First-principles data

With r2SCAN with HSE06 band edges, we obtain for a F-for-Se substitution in Cu2GeSe4Sr [Ama2] (4b lattice site, (x, y, z) = (0.25, 0.05, 0.25), growth limit where this defect forms most easily) an E_form at the VBM (q = +1) of 1.32 eV, an E_form at the VBM (q = 0) of 2.49 eV and an E_form at the VBM (q = -1) of 3.16 eV.
Calculations on O vacancy in Ca2SnO4 [Pbam] (site 4g at 0.23 0.05 0, in the growth that favours it most) with r2SCAN with HSE06 band edges (remark: further charges may be stable) yield an E_form at the VBM (q = +2) of -3.79 eV, an E_form at the VBM (q = +1) of -1.01 eV and an E_form at the VBM (q = 0) of 2.04 eV.
With r2SCAN with HSE06 band edges, we obtain for a Ni-for-Zr substitution in La4O12Zr3 [P1] (under growth conditions most conducive to the defect, on the 1a site at (0.84, 0.7, 0.46)) an E_form at the VBM (q = -3) of 10.16 eV and an E_form at the VBM (q = -4) of 14.96 eV.
Calculations on a Dy-for-Bi substitution in AgBiS2 (silver bismuth sulfide) [R-3m] (at the defect's most favorable μ limit) with r2SCAN with HSE06 band edges yield an E_form at the VBM (q = 0) of 0.22 eV.
Calculations on a Mn-for-Er substitution in ErPO4 (erbium phosphate) [I41/amd] (at the defect's most favorable μ limit) with r2SCAN with HSE06 band edges yield an E_form at the VBM (q = -1) of 3.33 eV, an E_form at the VBM (q = -2) of 11.71 eV, an E_form at the VBM (q = -3) of 18.95 eV and an E_form at the VBM (q = -4) of 26.86 eV.
With r2SCAN with HSE06 band edges, we obtain for the O self-interstitial in BaMo4O16P2 [I-42m] (at the defect's most favorable μ limit) (remark: further charges may be stable) an E_form at the VBM (q = 0) of 2.11 eV, an E_form at the VBM (q = -1) of 3.94 eV and an E_form at the VBM (q = -2) of 6.87 eV.
With r2SCAN with HSE06 band edges, we obtain for a Be-for-B substitution in BBi3O9Te [P63] (at the defect's most favorable μ limit) (remark: further charges may be stable) an E_form at the VBM (q = +1) of 1.24 eV and an E_form at the VBM (q = -1) of 2.55 eV.
With r2SCAN with HSE06 band edges, we obtain for Dy on Zn's site in Zn3GaAlSe6 [R3] (in the growth that favours it most) an E_form at the VBM (q = +1) of 0.24 eV, an E_form at the VBM (q = -1) of 4.70 eV, an E_form at the VBM (q = -2) of 7.44 eV and an E_form at the VBM (q = -3) of 9.80 eV.
Calculations on an I-for-Se substitution in BiSe2 (bismuth diselenide) [C2/m] (Wyckoff position 4i (0.35, 0, 0.39), at the chemical potential limit that most favours the defect) with r2SCAN+rVV10 with HSE06 band edges yield an E_form at the VBM (q = +1) of 0.64 eV and an E_form at the VBM (q = 0) of 1.67 eV.
With r2SCAN+rVV10 with HSE06 band edges, we obtain for a N-for-Te substitution in AgInSeTe [Cc] (at the defect's most favorable μ limit) an E_form at the VBM (q = 0) of 3.79 eV and an E_form at the VBM (q = -1) of 3.84 eV.
Calculations on a B-site vacancy in γ-bismuth triborate (4e position (0.32, 0.66, 0.79), grown under conditions most conducive to this defect) with r2SCAN with HSE06 band edges yield an E_form at the VBM (q = +3) of 2.21 eV, an E_form at the VBM (q = +2) of 3.00 eV, an E_form at the VBM (q = +1) of 3.75 eV, an E_form at the VBM (q = 0) of 5.24 eV, an E_form at the VBM (q = -2) of 8.41 eV and an E_form at the VBM (q = -3) of 9.97 eV.
Calculations on Hg on Zn's site in HgZn2Se3 [Cc] (site 4a at 0.0 0.25 0.51, in the growth that favours it most) with r2SCAN+rVV10 with HSE06 band edges yield an E_form at the VBM (q = 0) of 0.14 eV.